DFT results

According to r2SCAN+rVV10, YErCl₃ (C2/m, #12) (remark: 4f levels left out) has an E_hull of 2 meV/atom and a density ρ of 4.81 g/cc. According to r2SCAN+rVV10, C₂₀H₁₄ClNO₃ (P1̄, #2) has an E_hull of 223 meV/atom, an E_coh of 5.33 eV atom⁻¹ and a density ρ of 1.52 g/cc. According to r2SCAN+U, TiPbF₅ (C2/c, #15) has an E_hull of 9 meV/atom, a density ρ of 4.90 g/cc and an energy of formation including the spin-orbit interaction of -3.149 eV atom⁻¹. At the r2SCAN+U+rVV10 level, CrIn₂CdCl₆ (I4/m, #87) shows an E_hull of 27 meV/atom and a density ρ of 3.97 g/cc. According to r2SCAN+rVV10, C8H3Cl2CuNO4 (P21/c) has an E_hull of 354 meV/atom, an E_coh of 5.16 eV atom⁻¹ and a density ρ of 2.13 g/cc. According to r²SCAN, CsTl2AlF6 (R-3m) has an E_hull of 12 meV/atom, an E_coh of 4.33 eV atom⁻¹, a density ρ of 5.66 g/cc and an energy of formation including the spin-orbit interaction of -2.921 eV atom⁻¹. According to r2SCAN+rVV10, AuRb₃BrCl (P2₁/m, #11) has an E_hull of 92 meV/atom, an E_coh of 2.93 eV atom⁻¹, a density ρ of 4.08 g/cc and an energy of formation including the spin-orbit interaction of -1.393 eV atom⁻¹. At the r2SCAN+U level, CeRb₂CsF₆ (P2₁/c, #14) shows an E_hull of 30 meV/atom and a density ρ of 3.96 g/cc. As measured, BaCu2GeSe4 (trigonal, P31) has a density of 5.462 g/cm³ (single crystal, from X-ray cell). At the r2SCAN+rVV10 level, BaCu2GeSe4 (P3121) shows an E_hull of 10 meV/atom, an E_coh of 4.01 eV atom⁻¹ and a density ρ of 5.51 g/cc. According to r2SCAN+rVV10, AgRb₃S₂ (R3̄c, #167) has an E_hull of 0.0 meV/atom, an E_coh of 3.00 eV atom⁻¹ and a density ρ of 3.39 g/cc. At the r2SCAN+rVV10 level, Cs₄HBr₂Cl (P2/m, #10) shows an E_hull of 46 meV/atom, an E_coh of 2.86 eV atom⁻¹ and a density ρ of 3.59 g/cc. According to r2SCAN+rVV10, TlIn2TaCl8 (P-1) has an E_hull of 69 meV/atom, an E_coh of 3.56 eV atom⁻¹, a density ρ of 4.22 g/cc and an energy of formation including the spin-orbit interaction of -1.330 eV atom⁻¹. According to r2SCAN+rVV10, Ba₄P₂S (Fd3̄m, #227) has an E_hull of 153 meV/atom, an E_coh of 4.20 eV atom⁻¹ and a density ρ of 3.65 g/cc. According to r2SCAN+rVV10, Cu₂CsIBrCl (P2₁/m, #11) has an E_hull of 4 meV/atom, an E_coh of 3.19 eV atom⁻¹, a density ρ of 4.84 g/cc and an energy of formation including the spin-orbit interaction of -0.970 eV atom⁻¹. According to r2SCAN+rVV10, ErPr₂Cs₃Te₆ (C2/m, #12) (remark: 4f levels left out) has an E_hull of 5 meV/atom, a density ρ of 5.51 g/cc and an energy of formation including the spin-orbit interaction of -1.655 eV atom⁻¹. At the r2SCAN+rVV10 level, CsLiBa2I6 (R3) shows an E_hull of 119 meV/atom, an E_coh of 3.34 eV atom⁻¹, a density ρ of 3.99 g/cc and an energy of formation including the spin-orbit interaction of -1.770 eV atom⁻¹.